Simulation summary

When AuNa2As (Cmcm) is calculated with HSE06+SOC, the Seebeck coefficient along a at zero doping and T = 600 K is -415 μV K⁻¹, the Seebeck coefficient along a at zero doping and T = 900 K is -305 μV K⁻¹, the intrinsic Seebeck coefficient along the b axis at 600 K is -268 μV K⁻¹, the intrinsic Seebeck coefficient along the b axis at 900 K is -201 μV K⁻¹, the intrinsic Seebeck coefficient along the c axis at 600 K is -178 μV K⁻¹ and the intrinsic Seebeck coefficient along the c axis at 900 K is -158 μV K⁻¹. We ran r²SCAN+rVV10 on Bi3Pd3Y (Pmm2) and found that its mass density is 10.78 g cm⁻³, its energy relative to competing phases is 135 meV per atom, its cohesive energy of the solid is 4.11 eV per atom and its DOS(E_F) is 0.25 per eV per atom.